{"formula": "VW3S3Se5", "sg": "P3m1", "xc": "rev-vdW-DF2", "unit-cell volume [Å³]": 231.9, "number of formula units Z": 1, "volume per atom [Å³]": 19.32}
{"formula": "BeCN2", "sg": "Cmc21", "xc": "DFT (r2SCAN)", "volume of the unit cell (16 atoms) [Å³]": 120.6}
{"formula": "CuIr", "sg": "P4/mmm", "xc": "PET-OMAD-S (machine-learned potential)", "cell volume V (2 atoms) [Å³]": 25.71}
{"formula": "YBeAl3", "sg": "I4mm", "xc": "DFT (r2SCAN)", "cell volume V [Å³]": 174.3, "number of formula units Z": 2, "volume per atom [Å³]": 17.43}
{"formula": "GeSi3", "sg": "P3m1", "xc": "DFT-PBEsol", "unit cell volume [Å³]": 82.46, "number of formula units Z": 1}
{"formula": "Sr2TiO3F2", "sg": "P4/nmm", "xc": "DFT (r2SCAN)", "cell volume (Z = 2) [Å³]": 224.0}
{"formula": "MgMnGe", "sg": "P4/nmm", "xc": "DFT-PBEsol", "unit cell volume [Å³]": 94.38, "number of formula units Z": 2}
{"formula": "Pb2ZrTaO6", "sg": "P4/mmm", "xc": "DFT-PBE", "volume of the conventional unit cell [Å³]": 141.5, "number of formula units Z": 1}
{"formula": "Mo2IrNi", "sg": "I4/mmm", "xc": "DFT (r2SCAN)", "volume of the unit cell [Å³]": 111.1, "number of formula units Z": 2, "volume per atom [Å³]": 13.88}
{"formula": "In3Se4", "sg": "C2/m", "xc": "rev-vdW-DF2", "unit-cell volume [Å³]": 358.4, "number of atoms in the cell": 14}
{"formula": "CuIn", "sg": "R-3m", "xc": "DFT-PBEsol", "unit cell volume (hexagonal axes, Z = 3) [Å³]": 104.3, "volume per atom [Å³]": 17.38}
{"formula": "Be3ZnO4", "sg": "I-42m", "xc": "MACE-MPA-0 (machine-learned potential)", "cell volume [Å³]": 130.8, "number of atoms in the cell": 16}
{"formula": "MgLi2SnS4", "sg": "I-42m", "xc": "MACE-MPA-0 (machine-learned potential)", "unit cell volume [Å³]": 360.2, "number of atoms in the cell": 16, "volume per atom [Å³]": 22.51}
{"formula": "W3VC2N2", "sg": "R-3m", "xc": "AM05", "cell volume V (hexagonal axes) [Å³]": 233.3, "number of atoms in the cell": 24}
{"formula": "RbVOF4", "sg": "P21/c", "xc": "DFT (r2SCAN)", "unit cell volume [Å³]": 435.7, "number of formula units Z": 4}
{"formula": "LiAl3As2Se2", "sg": "P-4m2", "xc": "r²SCAN+rVV10", "conventional cell volume [Å³]": 181.8, "number of formula units Z": 1}
{"formula": "ScYGaN3", "sg": "P3m1", "xc": "DFT (LDA)", "volume of the conventional unit cell [Å³]": 67.80, "number of formula units Z": 1}
{"formula": "Na2AgP2O7", "sg": "C2/c", "xc": "DFT (r2SCAN)", "volume of the conventional unit cell (48 atoms) [Å³]": 641.3}
{"formula": "MgAl2Si3O10", "sg": "P-1", "xc": "DFT (r2SCAN)", "unit cell volume (Z = 2) [Å³]": 296.6}
{"formula": "TlMgAuSe2", "sg": "P2/c", "xc": "r²SCAN+rVV10", "unit cell volume [Å³]": 264.7, "number of formula units Z": 2, "volume per atom [Å³]": 26.47}
{"formula": "WRh8", "sg": "I4/mmm", "xc": "DFT (r2SCAN)", "unit-cell volume (18 atoms) [Å³]": 250.2}
{"formula": "YS2", "sg": "C2/m", "xc": "DFT (r2SCAN)", "volume of the conventional unit cell (12 atoms) [Å³]": 275.8}
{"formula": "ordered Hg0.8Zn0.2Se0.2Te0.8", "sg": "Cm", "xc": "Stillinger-Weber (force field)", "unit cell volume [Å³]": 627.1, "number of atoms in the cell": 20, "volume per atom [Å³]": 31.36}
{"formula": "pyrite-type MnTe2", "sg": "Pa-3", "xc": "DFT-PBEsol", "volume of the unit cell (Z = 4) [Å³]": 258.0}